DFT results

crystal  space group  system  functional  remark  result
AlPd6W  P4/mmm  -  r2SCAN  -  net spin moment 0.1 μB/atom
NiGeSbO6  P-31c  -  r²SCAN+U  -  average phonon frequency 385 cm⁻¹; Debye temperature from the first moment of the phonon density of states 739 K; widest gap in the phonon density of states 28 cm⁻¹; energy of zero-point lattice vibrations 71.6 meV per atom; gravimetric heat capacity at constant volume (298 K) 0.475 J/g·K
InBiS2  P2_1/m  (100) surface plane  r2SCAN  on (100), next to In and S  r2SCAN H2(g) dissociative chemisorption barrier 0.882 eV; E_ads(dissociated H2, adjacent fragments, r2SCAN) 0.62 eV; r2SCAN transition-state energy for H2 dissociation 0.88 eV
La3Ir0.375Nb0.625O7  Cmcm  random solid solution  r2SCAN  -  enthalpy of mixing 0.0 meV per atom; ΔH_mix/[x(1 − x)] 0.001 eV per shared site; mass density 6.69 g/cm^3; relative volume deviation from Vegard's law 0.5 %
YSrLi2F8  I-4  -  HSE06  -  size of the largest magnetic moment inside any fluorine atomic sphere 0.13 μ_B
HfPu3K4Te8  R-3m  -  r²SCAN+rVV10  -  transport spin polarisation 100 %
beta1-Ni3Si  -  [110]–[001] shear strain: +4.5%  WC  without LO-TO splitting  highest phonon wavenumber at q = 0 (without LO–TO splitting) 383 cm⁻¹
Cs2LiYB6H24  Fm-3  -  HSE06  -  theoretical minimum direct band gap 6.29 eV; theoretical fundamental gap including spin–orbit effects 6.27 eV